First-principles data

RaPb<sub>2</sub>As<sub>2</sub> [R-3m]; r²SCAN+rVV10; energy above hull 0.0 meV/atom; cohesive energy 3.43 eV/atom; density 8.04 g/cm³; formation energy with spin-orbit coupling -0.595 eV/atom
KNb(PO<sub>4</sub>)<sub>2</sub> [C2/c]; r²SCAN; energy above hull 41 meV/atom; cohesive energy 5.62 eV/atom; density 3.13 g/cm³
LiAlS<sub>2</sub> (lithium aluminum disulfide) [Pna2<sub>1</sub>]; r²SCAN; energy above hull 0.0 meV/atom; cohesive energy 4.24 eV/atom; density 2.05 g/cm³
Bi3SeCl7 [P3m1]; r²SCAN+rVV10; energy above hull 40 meV/atom; cohesive energy 2.85 eV/atom; density 4.69 g/cm³; formation energy with spin-orbit coupling -0.973 eV/atom